monoclinic Cu₄CrTe₃Se [Cm] was studied in DFT (r2SCAN) (remark: another spin order may be lower), where its total spin moment equals 2.25 μB per formula unit.
orthorhombic Ca₃CdO₄ [Cmmm] was studied in DFT (r2SCAN), where its magnetic moment equals 0.00 μB per formula unit.
Within DFT (r2SCAN), tetragonal YbFeIn₅ [P4/mmm] (remark: not the ground state; 4f moments left out) is found to have a net magnetic moment of 2.31 μB/formula unit.
Within DFT (r2SCAN), trigonal NiTi₃S₆ [P-31c] is found to have a magnetic moment per formula unit of 0.28 μB.
Within DFT (r2SCAN), Yb2ReOs3 [P63/mmc] (remark: the magnetic order is undecided) is found to have a magnetic moment of 0.73 μB/formula unit.
rhombohedral Cu₃Cr₈SnS₁₆ [R3m] was studied in DFT (r2SCAN), where its net magnetic moment per formula unit equals 22.98 μB.
Within TPSS, cubic TaFe₄Zn [F-43m] is found to have a net magnetic moment of 6.11 μB per formula unit.
cubic Cr₃IrN [Pm-3m] was studied in AM05, where its total magnetic moment equals 0.00 μB/formula unit.